## Ag₁₆Cd₇Mn₂Sn₇Te₂₄S₆I₂ in Cm, #8
r2SCAN+rVV10 results
remark: the magnetic order is undecided
maximum local magnetic moment: 4.35 μ_B
energy advantage of parallel spin alignment over the best alternative arrangement: -1 meV per magnetic atom

## CaNiMoO₆ in P1̄, #2
r2SCAN+U results
maximum local magnetic moment: 1.63 μ_B
μ_0M: 0.00 T
energy advantage of parallel spin alignment over the best alternative arrangement: -4 meV per magnetic atom

## L10 CrPt
r2SCAN meta-GGA results
maximum local magnetic moment: 3.06 μ_B
μ_0M: 0.00 T
abs((N_↑ − N_↓)/(N_↑ + N_↓)) at E_F: 0.00 %
energy advantage of parallel spin alignment over the best alternative arrangement: -429 meV per magnetic atom
lab value: CrPt (CuAu (L1_0) type, P4/mmm): ordered moment = 2.24 μB (for Cr, 298 K, neutron diffraction)

## Fe₇Al₁₂ in P1̄, #2
DFT (PBEsol) results
maximum local magnetic moment: 1.57 μ_B
μ_0M: 0.00 T
abs((N_↑ − N_↓)/(N_↑ + N_↓)) at E_F: 0.00 %
energy advantage of parallel spin alignment over the best alternative arrangement: -4 meV per magnetic atom

## UFe₂Si₂ in I4/mmm, #139
r2SCAN meta-GGA results
maximum local magnetic moment: 2.53 μ_B
μ_0M: 0.32 T
abs((N_↑ − N_↓)/(N_↑ + N_↓)) at E_F: 21 %
energy advantage of parallel spin alignment over the best alternative arrangement: -5 meV per magnetic atom

## MnZr27Te26 in P-6m2
r2SCAN meta-GGA results
maximum local magnetic moment: 3.83 μ_B
μ_0M: 0.00 T
abs((N_↑ − N_↓)/(N_↑ + N_↓)) at E_F: 0.00 %
energy advantage of parallel spin alignment over the best alternative arrangement: -7 meV per magnetic atom

## NbCoOs in Imma
r2SCAN meta-GGA results
maximum local magnetic moment: 1.65 μ_B
μ_0M: 0.46 T
abs((N_↑ − N_↓)/(N_↑ + N_↓)) at E_F: 7 %
energy advantage of parallel spin alignment over the best alternative arrangement: 40.9 meV per magnetic atom

## GdPdIn in Pnma, #62
r2SCAN meta-GGA results
remark: the magnetic order is undecided
maximum local magnetic moment: 7.11 μ_B
μ_0M: 0.00 T
abs((N_↑ − N_↓)/(N_↑ + N_↓)) at E_F: 0.00 %
energy advantage of parallel spin alignment over the best alternative arrangement: -4 meV per magnetic atom

## KMnO2 in Cmcm
r2SCAN+U results
maximum local magnetic moment: 3.19 μ_B
μ_0M: 0.00 T
energy advantage of parallel spin alignment over the best alternative arrangement: -53 meV per magnetic atom

## Ba₁₅BiCu₈W₈O₄₈ in P1, #1
r2SCAN+U results
remark: the magnetic order is undecided
maximum local magnetic moment: 0.69 μ_B
μ_0M: 0.08 T
abs((N_↑ − N_↓)/(N_↑ + N_↓)) at E_F: 100 %
energy advantage of parallel spin alignment over the best alternative arrangement: 0.0 meV per magnetic atom

## Fe2Al13 in P-1
r2SCAN meta-GGA results
maximum local magnetic moment: 2.06 μ_B
μ_0M: 0.00 T
abs((N_↑ − N_↓)/(N_↑ + N_↓)) at E_F: 0.00 %
energy advantage of parallel spin alignment over the best alternative arrangement: -20 meV per magnetic atom

## VMnRu₂ in Fm3̄m, #225
r2SCAN meta-GGA results
maximum local magnetic moment: 3.56 μ_B
μ_0M: 0.88 T
abs((N_↑ − N_↓)/(N_↑ + N_↓)) at E_F: 84 %
energy advantage of parallel spin alignment over the best alternative arrangement: 20 meV per magnetic atom